Simulation summary

| crystal | symmetry | case | theory | remark | result | lab value |
|---|---|---|---|---|---|---|
| Ni₃Pt₄Zn | I4/mmm, No. 139 | - | r²SCAN | - | net magnetic moment μ 0.5 μB/atom | - |
| ZnIn2SnP4 | I-42m | temperature: 300 | HSE06 | - | κL along the highest-κL direction (BTE, HSE06, 300 K) 39.72 W/mK; HSE06-BTE average κ_lat at 300 K with no isotope scattering 41.96 W/mK; four-phonon scattering rate normalized to the total rate for heat-carrying phonons at 300 K (BTE at the HSE06 level) 17.4 %; phonon mean free path at 50% cumulative lattice thermal conductivity at 300 K (BTE, HSE06) 446.4 nm; a-axis lattice thermal conductivity at 300 K (BTE, HSE06) 39.44 W/mK; b-axis lattice thermal conductivity at 300 K (HSE06, phonon BTE) 39.44 W/mK | - |
| K3Tb2DyO6 | C2/m | - | r²SCAN | - | density of states effective mass for electrons 1.5 m_e; effective conduction band density of states (300 K) 4.6e+19 cm^-3; energy distance from the lowest conduction band to the next 0.74 eV; effective hole mass 2.2 m_e; effective hole mass for density of states calculations 4.2 m_e; effective density of states for holes at T = 300 K 2.1e+20 cm^-3 | - |
| γ′-Fe4N | Pm-3m | - | PBE | - | μ_spin(Fe) 2.99 μ_B | ordered moment 2.98 μB (fcc, for Fe, 300 K, one of two Fe sublattices) |
| Mg₂GeS₄ | Pnma, No. 62 | sulfur vacancy, Wyckoff 8d, x = 0.17, y = 0.52, z = 0.25 | DD-RSH-CAM | further charges may be stable | (2+/1+) thermodynamic transition level above the valence band edge 1.57 eV; (2+/1+) thermodynamic transition level below the conduction band edge 2.69 eV; (1+/0) thermodynamic transition level above the valence band edge 1.70 eV; donor ionization energy (1+/0) 2.56 eV | - |
| MgZnS₂ | Cc, No. 9 | - | PET-OMAD-S (machine-learned potential) | - | mean atomic volume 21 A^3/atom | - |
| MgNi₆Ga | P4/mmm, No. 123 | at the lattice parameters of MgPt₆Ga | r²SCAN | - | net magnetic moment μ 0.3 μB/atom | - |
| Ca₈SbAs₅ | I-4, No. 82 | - | r2SCAN+rVV10 | - | elastic tensor component C16 -7.9 GPa | - |
| sulvanite-type copper tantalum sulfide | - | nitrogen replacing sulfur | HSE06 | - | acceptor ionization energy (0/1−) 0.75 eV; (0/1−) thermodynamic transition level below the conduction band edge 2.17 eV | - |
| CsCdAuS2 | Cmme | - | r²SCAN | - | formation enthalpy -0.9 eV atom⁻¹ | - |
| K₂Li₃F₅ | Amm2, No. 38 | - | r2SCAN shifted to the HSE06 gap | - | static index of refraction (electronic only) 1.37; ion-clamped dielectric constant 1.89; refractive index at 589 nm 1.38; optical anisotropy Δn in the long-wavelength limit 0.011; birefringence at 589 nm 0.012; Abbe number Vd 110 | - |
| inverse spinel magnesium orthostannate | Imma, No. 74 | - | mBJ | - | theoretical bandgap 4.6 eV | - |